Computed values

- monoclinic CsHfTaO₅ [C2/m]: DFT (r2SCAN) cell volume 533.4 Å³, number of formula units Z 4
- rhombohedral Pb₂ZrSnO₆ [R3]: DFT (r2SCAN) cell volume V (hexagonal axes) 422.1 Å³, number of atoms in the cell 30
- orthorhombic CdHgS₂ [Pmc2₁]: hybrid DFT (HSE06) conventional cell volume (8 atoms) 205.9 Å³
- Sc4CoAu [C2/c]: DFT (r2SCAN) volume of the unit cell (24 atoms) 487.0 Å³
- triclinic Li₄BeO₃ [P1̄]: DFT-PBE volume of the conventional unit cell (Z = 2) 130.9 Å³, volume per atom 8.180 Å³
- Ba8Sr2AgAu3O16 [P-4m2]: DFT (r2SCAN) volume of the unit cell (Z = 1) 511.5 Å³
- NaNO2 [Imm2]: DFT (r2SCAN) conventional cell volume (8 atoms) 102.3 Å³, volume per atom 12.79 Å³
- NaHfPO5 [C2/c]: hybrid DFT (HSE06) (remark: doubtful: two programs disagree under PBEsol) cell volume 405.2 Å³, number of formula units Z 4, volume per atom 12.66 Å³
- cubic TiV₂O₇ [Pa3̄]: r2SCANh unit-cell volume (Z = 4) 622.4 Å³
- tetragonal Fe₅NiIr₄ [P4/mmm]: DFT (r2SCAN) unit cell volume (10 atoms) 130.0 Å³
- orthorhombic Pd₄AgGa [Cmmm]: GAM volume of the unit cell 193.7 Å³, number of formula units Z 2, volume per atom 16.14 Å³
- tetragonal Hf₅Re₃Hg₃ [P4/mmm]: DFT (r2SCAN) conventional cell volume 425.3 Å³, number of atoms in the cell 22, volume per atom 19.33 Å³